First-principles data

compound & space group & functional & result & experiment \\
\hline
InAl11O17 & P63/mmc & r2SCAN meta-GGA & band gap pressure coefficient -3.6 meV/GPa; calculated slope of Eg versus the natural logarithm of volume 0.61 eV; calculated volume deformation potential of the minimum direct band gap 0.53 eV; bulk modulus under hydrostatic loading 169 GPa & - \\
ordered Mg0.25Zn0.75S & #215 & r2SCAN meta-GGA & band gap pressure coefficient 62.1 meV/GPa; calculated slope of Eg versus the natural logarithm of volume -4.54 eV; calculated volume deformation potential of the minimum direct band gap -4.54 eV; bulk modulus under hydrostatic loading 73.2 GPa & - \\
C4H6N11NaO2 & #15 & r2SCAN+rVV10 & band gap pressure coefficient -153 meV/GPa; calculated slope of Eg versus the natural logarithm of volume 2.86 eV; calculated volume deformation potential of the minimum direct band gap 3.39 eV; bulk modulus under hydrostatic loading 18.7 GPa & - \\
C15H12F2O2 & #2 & r2SCAN+rVV10 & band gap pressure coefficient -70.3 meV/GPa; calculated slope of Eg versus the natural logarithm of volume 0.85 eV; calculated volume deformation potential of the minimum direct band gap 1.00 eV; bulk modulus under hydrostatic loading 12.1 GPa & - \\
LiBaH3 & #221 & r2SCAN meta-GGA & band gap pressure coefficient 33.2 meV/GPa; calculated slope of Eg versus the natural logarithm of volume -1.30 eV; calculated volume deformation potential of the minimum direct band gap -0.33 eV; bulk modulus under hydrostatic loading 39.2 GPa & - \\
C26H24N2O4 & P-1 & r2SCAN+rVV10 & band gap pressure coefficient -170 meV/GPa; calculated slope of Eg versus the natural logarithm of volume 2.00 eV; calculated volume deformation potential of the minimum direct band gap 2.00 eV; bulk modulus under hydrostatic loading 11.8 GPa & - \\
FeAlO3 & #148 & r2SCAN+U & band gap pressure coefficient -0.8 meV/GPa; calculated slope of Eg versus the natural logarithm of volume 0.18 eV; calculated volume deformation potential of the minimum direct band gap 0.19 eV; fractional change in magnetic moment per fractional change in volume 0.02; bulk modulus under hydrostatic loading 233 GPa & - \\
Ba6Bi4O & #128 & r2SCAN+rVV10 & band gap pressure coefficient -23.9 meV/GPa; calculated slope of Eg versus the natural logarithm of volume 0.68 eV; calculated volume deformation potential of the minimum direct band gap 0.66 eV; fractional change in magnetic moment per fractional change in volume 0.58; bulk modulus under hydrostatic loading 28.6 GPa & - \\
Sr4P2Te & #227 & r2SCAN+rVV10 & band gap pressure coefficient 10.7 meV/GPa; calculated slope of Eg versus the natural logarithm of volume -0.35 eV; calculated volume deformation potential of the minimum direct band gap -0.41 eV; bulk modulus under hydrostatic loading 32.8 GPa & - \\
Sr3Ga2O6 & I4/mmm & r2SCAN meta-GGA & band gap pressure coefficient 37.9 meV/GPa; calculated slope of Eg versus the natural logarithm of volume -4.76 eV; calculated volume deformation potential of the minimum direct band gap -5.03 eV; bulk modulus under hydrostatic loading 126 GPa & - \\
ordered CdSe0.25S0.75 & #31 & r2SCAN+rVV10 & band gap pressure coefficient 38.8 meV/GPa; calculated slope of Eg versus the natural logarithm of volume -2.35 eV; calculated volume deformation potential of the minimum direct band gap -2.35 eV; bulk modulus under hydrostatic loading 60.6 GPa & - \\
HgTiO3 & R-3c & r2SCAN meta-GGA & band gap pressure coefficient 12.8 meV/GPa; calculated slope of Eg versus the natural logarithm of volume -2.61 eV; calculated volume deformation potential of the minimum direct band gap -2.61 eV; bulk modulus under hydrostatic loading 204 GPa & - \\
ZnCoTeO6 & #163 & r2SCAN+U & band gap pressure coefficient -14.4 meV/GPa; calculated slope of Eg versus the natural logarithm of volume 2.10 eV; calculated volume deformation potential of the minimum direct band gap 2.26 eV; fractional change in magnetic moment per fractional change in volume 1.01; bulk modulus under hydrostatic loading 146 GPa & - \\
Sr3As2 & #62 & r2SCAN+rVV10 & band gap pressure coefficient 45.6 meV/GPa; calculated slope of Eg versus the natural logarithm of volume -1.78 eV; calculated volume deformation potential of the minimum direct band gap -1.78 eV; bulk modulus under hydrostatic loading 39.0 GPa & - \\
GeS & Cmcm & r2SCAN+rVV10 & band gap pressure coefficient -120 meV/GPa; calculated slope of Eg versus the natural logarithm of volume 4.38 eV; calculated volume deformation potential of the minimum direct band gap 2.15 eV; bulk modulus under hydrostatic loading 36.4 GPa & GeS (alpha-SnS type, Pnma): bulk modulus 40.7 GPa \\
CaMo3(BO3)4 & #5 & r2SCAN+U & band gap pressure coefficient -3.8 meV/GPa; calculated slope of Eg versus the natural logarithm of volume 0.60 eV; calculated volume deformation potential of the minimum direct band gap 0.42 eV; fractional change in magnetic moment per fractional change in volume 0.10; bulk modulus under hydrostatic loading 158 GPa & - \\
SrVO3 & P-1 & r2SCAN+U & band gap pressure coefficient 1.8 meV/GPa; calculated slope of Eg versus the natural logarithm of volume -0.11 eV; calculated volume deformation potential of the minimum direct band gap -0.11 eV; fractional change in magnetic moment per fractional change in volume 0.07; bulk modulus under hydrostatic loading 62.6 GPa & - \\
LiSrLuS3 & C2/m & r2SCAN meta-GGA & band gap pressure coefficient -54.1 meV/GPa; calculated slope of Eg versus the natural logarithm of volume 3.29 eV; calculated volume deformation potential of the minimum direct band gap 2.54 eV; bulk modulus under hydrostatic loading 60.8 GPa & - \\
ordered Mg0.5Cd0.5S & #115 & r2SCAN meta-GGA & band gap pressure coefficient 57.3 meV/GPa; calculated slope of Eg versus the natural logarithm of volume -3.44 eV; calculated volume deformation potential of the minimum direct band gap -3.44 eV; bulk modulus under hydrostatic loading 60.0 GPa & - \\
LiHSO4 & P21/c & r2SCAN+rVV10 & band gap pressure coefficient 118 meV/GPa; calculated slope of Eg versus the natural logarithm of volume -2.52 eV; calculated volume deformation potential of the minimum direct band gap -2.91 eV; bulk modulus under hydrostatic loading 21.4 GPa & - \\
CrV(PO4)2F2 & #2 & r2SCAN+U & band gap pressure coefficient -6.2 meV/GPa; calculated slope of Eg versus the natural logarithm of volume 0.40 eV; calculated volume deformation potential of the minimum direct band gap 0.63 eV; fractional change in magnetic moment per fractional change in volume 0.00; bulk modulus under hydrostatic loading 64.3 GPa & - \\
La2Mn2O7 & Fd-3m & r2SCAN+U & band gap pressure coefficient 29.1 meV/GPa; calculated slope of Eg versus the natural logarithm of volume -5.15 eV; calculated volume deformation potential of the minimum direct band gap -5.71 eV; fractional change in magnetic moment per fractional change in volume 0.90; bulk modulus under hydrostatic loading 177 GPa & - \\
PdRhF6 & P21/c & r2SCAN meta-GGA & band gap pressure coefficient 35.2 meV/GPa; calculated slope of Eg versus the natural logarithm of volume -1.77 eV; calculated volume deformation potential of the minimum direct band gap -0.67 eV; fractional change in magnetic moment per fractional change in volume 1.60; bulk modulus under hydrostatic loading 50.2 GPa & - \\
Ni2PdTiO6 & #146 & r2SCAN+U & band gap pressure coefficient 0.0 meV/GPa; calculated slope of Eg versus the natural logarithm of volume 0.01 eV; calculated volume deformation potential of the minimum direct band gap -0.94 eV; fractional change in magnetic moment per fractional change in volume 0.10; bulk modulus under hydrostatic loading 211 GPa & - \\
La6Ge2RuS14 & P3 & r2SCAN meta-GGA & band gap pressure coefficient 0.2 meV/GPa; calculated slope of Eg versus the natural logarithm of volume -0.01 eV; bulk modulus under hydrostatic loading 62.1 GPa & - \\
ReBr3 & #166 & r2SCAN+rVV10 & band gap pressure coefficient -103 meV/GPa; calculated slope of Eg versus the natural logarithm of volume 1.30 eV; calculated volume deformation potential of the minimum direct band gap 1.86 eV; bulk modulus under hydrostatic loading 12.6 GPa & - \\
CsSrCl3 & #127 & r2SCAN+rVV10 & band gap pressure coefficient 148 meV/GPa; calculated slope of Eg versus the natural logarithm of volume -3.47 eV; calculated volume deformation potential of the minimum direct band gap -2.28 eV; bulk modulus under hydrostatic loading 23.5 GPa & - \\
SrAgSF & #129 & r2SCAN meta-GGA & band gap pressure coefficient 37.8 meV/GPa; calculated slope of Eg versus the natural logarithm of volume -2.42 eV; calculated volume deformation potential of the minimum direct band gap -2.42 eV; bulk modulus under hydrostatic loading 64.1 GPa & - \\
Ca2ZrVO6 & C2/m & r2SCAN+U & band gap pressure coefficient -7.4 meV/GPa; calculated slope of Eg versus the natural logarithm of volume 1.30 eV; calculated volume deformation potential of the minimum direct band gap 1.08 eV; fractional change in magnetic moment per fractional change in volume 0.44; bulk modulus under hydrostatic loading 177 GPa & - \\
C2H10CdCl4N2 & #14 & r2SCAN+rVV10 & band gap pressure coefficient 12.3 meV/GPa; calculated slope of Eg versus the natural logarithm of volume -0.36 eV; calculated volume deformation potential of the minimum direct band gap -1.09 eV; bulk modulus under hydrostatic loading 29.1 GPa & - \\
BaGe2O2N2 & #60 & r2SCAN meta-GGA & band gap pressure coefficient 19.2 meV/GPa; calculated slope of Eg versus the natural logarithm of volume -1.65 eV; calculated volume deformation potential of the minimum direct band gap -1.90 eV; bulk modulus under hydrostatic loading 86.1 GPa & - \\
titanite-type CaSi2O5 & - & r2SCAN meta-GGA & band gap pressure coefficient 56.5 meV/GPa; calculated slope of Eg versus the natural logarithm of volume -9.88 eV; calculated volume deformation potential of the minimum direct band gap -9.20 eV; bulk modulus under hydrostatic loading 175 GPa & bulk modulus 178.2 GPa (titanite A2/a, isothermal, A2/a phase stable above about 0.2 GPa, K' fixed at 4, high-pressure X-ray diffraction) \\